Formula & Symmetry & Method & γ (with SOC) [mJ/(mol K²)] \\
\hline
RaAgAu & P-6m2 & PBEsol with the coupling to phonons, with spin-orbit coupling & 2.68 \\